Calculated properties

Ti₈BiSb₂ (C2/m, #12); DFT (r2SCAN); mean Bader charge (Ti): 0.59 e; mean Bader charge (Bi): -1.47 e; mean Bader charge (Sb): -1.64 e
Y5Si2Sb (I4/mcm); DFT (r2SCAN); mean Bader charge (Y): 1.38 e; mean Bader charge (Si): -2.21 e; mean Bader charge (Sb): -2.21 e
Cs₂RbInO₃ (C2/m, #12); r2SCAN+rVV10; mean Bader charge (Cs): 0.80 e; mean Bader charge (Rb): 0.81 e; mean Bader charge (In): 1.66 e; mean Bader charge (O): -1.36 e
Sc3ZnIn2 (P4/mmm); DFT (r2SCAN); mean Bader charge (Sc): 1.34 e; mean Bader charge (Zn): -1.40 e; mean Bader charge (In): -1.31 e
AlSnS2 (C2/c); r2SCAN+rVV10; mean Bader charge (Al): 2.34 e; mean Bader charge (Sn): 0.56 e; mean Bader charge (S): -1.45 e
NaMnFeS₃ (P2₁/m, #11); DFT (r2SCAN); mean Bader charge (Na): 0.87 e; mean Bader charge (Mn): 1.29 e; mean Bader charge (Fe): 1.03 e; mean Bader charge (S): -1.07 e
Ca4Sb2Te (I-42d); r2SCAN+rVV10; mean Bader charge (Ca): 1.40 e; mean Bader charge (Sb): -2.03 e; mean Bader charge (Te): -1.55 e
SrZn₂Ge₂ (I4/mmm, #139); DFT (r2SCAN); mean Bader charge (Sr): 1.40 e; mean Bader charge (Zn): 0.12 e; mean Bader charge (Ge): -0.82 e
Cu2AsO4 (I41/amd); r2SCAN+U; mean Bader charge (Cu): 1.03 e; mean Bader charge (As): 2.76 e; mean Bader charge (O): -1.21 e
CrRh₂Pt₈ (C2/m, #12); DFT (r2SCAN); mean Bader charge (Cr): 1.21 e; mean Bader charge (Rh): 0.25 e; mean Bader charge (Pt): -0.21 e
Ti₄SnC₂Sb (P6̄m2, #187); DFT (r2SCAN); mean Bader charge (Ti): 1.50 e; mean Bader charge (Sn): -0.88 e; mean Bader charge (C): -2.11 e; mean Bader charge (Sb): -0.92 e
TiTa2Au (P4mm); DFT (r2SCAN); mean Bader charge (Ti): 1.17 e; mean Bader charge (Ta): 0.15 e; mean Bader charge (Au): -1.46 e
Zr4InC2Se (P-6m2); DFT (r2SCAN); mean Bader charge (Zr): 1.68 e; mean Bader charge (In): -0.96 e; mean Bader charge (C): -2.24 e; mean Bader charge (Se): -1.30 e
Mg3ZnAl3Ge2 (P-62m); DFT (r2SCAN); mean Bader charge (Mg): 1.59 e; mean Bader charge (Zn): -2.24 e; mean Bader charge (Al): 0.94 e; mean Bader charge (Ge): -2.67 e
SrAu₄ZnIn (I4̄m2, #119); DFT (r2SCAN); mean Bader charge (Sr): 1.45 e; mean Bader charge (Au): -0.64 e; mean Bader charge (Zn): 0.44 e; mean Bader charge (In): 0.68 e
SrMoO₄ (Cmcm, #63); DFT (r2SCAN); mean Bader charge (Sr): 1.69 e; mean Bader charge (Mo): 2.69 e; mean Bader charge (O): -1.10 e
Pd2PtAgAu4 (P4/mmm); DFT (r2SCAN); mean Bader charge (Pd): 0.07 e; mean Bader charge (Pt): -0.15 e; mean Bader charge (Ag): 0.28 e; mean Bader charge (Au): -0.07 e
Al₂Te₃ (R3, #146); r2SCAN+rVV10; mean Bader charge (Al): 1.94 e; mean Bader charge (Te): -1.30 e
Y2Ru3Ge5 (Ibam); DFT (r2SCAN); mean Bader charge (Y): 1.74 e; mean Bader charge (Ru): -0.77 e; mean Bader charge (Ge): -0.23 e
CaMg₁₁Ag (C2/m, #12); DFT (r2SCAN); mean Bader charge (Ca): 1.33 e; mean Bader charge (Mg): 0.68 e; mean Bader charge (Ag): -4.92 e
MnCoGe₄ (I4/m, #87); DFT (r2SCAN); mean Bader charge (Mn): 0.61 e; mean Bader charge (Co): -0.25 e; mean Bader charge (Ge): -0.09 e
TiBi (P4/nmm); r2SCAN+rVV10; mean Bader charge (Ti): 0.79 e; mean Bader charge (Bi): -0.79 e
Ca₂RhCu (P2₁/m, #11); DFT (r2SCAN); mean Bader charge (Ca): 1.30 e; mean Bader charge (Rh): -1.70 e; mean Bader charge (Cu): -0.90 e
FrBiO₂ (C2/c, #15); r2SCAN+rVV10; mean Bader charge (Fr): 0.85 e; mean Bader charge (Bi): 1.68 e; mean Bader charge (O): -1.26 e